First-principles data

HfO6SnSr2 in P4/mmm was studied in MACE-MPA-0+D3(BJ) (machine-learned potential), where its volume of the unit cell equals 137.5 Å³, its number of atoms in the cell equals 10 and its volume per atom equals 13.75 Å³.
Within DFT-PBE, Cr3Mn3As2 in C2 is found to have a conventional cell volume of 407.0 Å³ and a number of atoms in the cell of 32.
Within DFT-r2SCAN, RbK2AcF6 in C2/m is found to have a cell volume (20 atoms) of 451.8 Å³.
Within DFT (LDA), Hf3Nb3Ge2Si in P-62m is found to have a conventional cell volume (9 atoms) of 156.3 Å³ and a volume per atom of 17.37 Å³.